cubic Nb<sub>24</sub>O<sub>25</sub> in No. 221 by DFT (r2SCAN) → magnetic moment 0.00 μB per atom
orpiment (As<sub>2</sub>S<sub>3</sub>), S vacancy (V<sub>S</sub>), site multiplicity 4, Wyckoff letter e, coordinates 0.39 0.62 0.9 by r2SCAN+rVV10 with HSE06 band edges (remark: further charges may be stable) → zero phonon line (electron capture at charge +2) 1.94 eV, relaxation energy (electron capture at charge +2) 0.76 eV, mean phonon energy (electron capture at charge +2) 12 meV, lower bound on the Huang Rhys factor (electron capture at charge +2) 61.7, classical barrier to nonradiative capture (electron capture at charge +2) 0.46 eV, emission peak if radiative (electron capture at charge +2) 1.18 eV